{"compound": "Pbcn Mo2C(010) on P-6m2 WC(11-20)", "method": "r2SCAN+rVV10", "ideal work of separation (W_sep) [J m⁻²]": 5.65, "minimum atom–atom distance between film and substrate [Å]": 2.05, "contact potential across the interface [eV]": -0.402}